β-Sn3N4; r2SCAN; volume of the conventional unit cell: 233.6 Å³; number of formula units Z: 2
BaSr2Ag in Pnma; r2SCAN; volume of the conventional unit cell (16 atoms): 728.3 Å³
Cs2H4AsPO8 in C2; HSE06; volume of the conventional unit cell (Z = 2): 503.0 Å³
Nb2V2W3 in #8; PET-MAD-S 1.6 (machine-learned potential); volume of the conventional unit cell (Z = 2): 222.7 Å³